Simulation summary

crystal; symmetry; system; method; remark; substitution energy [eV]
wurtzite-stannite Cu₂ZnGeS₄; Pmn2₁; phosphorus-on-sulfur substitution (P_S) (site 1 of 3), 1 of 16 replaced; PBEsol; -; 1.18
ZnTe; P6₄22; germanium-on-zinc substitution (Ge_Zn), 1 of 12 replaced; r²SCAN+rVV10; -; 1.46
Ca₆As₃O₂; Fmmm; phosphorus-on-arsenic substitution (P_As) (8-fold site), 1 of 9 replaced; LDA; doubtful: it includes the strain energy of another functional's geometry; 0.10
Mn₂CoO₆; -; technetium-on-manganese substitution (Tc_Mn) in a sheet, 1 of 8 replaced; PBEsol; -; 0.97
Cu₂ZnSnS₄; I4̄; silver-on-zinc substitution (Ag_Zn), 1 of 4 replaced; MS1; doubtful: it includes the strain energy of another functional's geometry; 1.50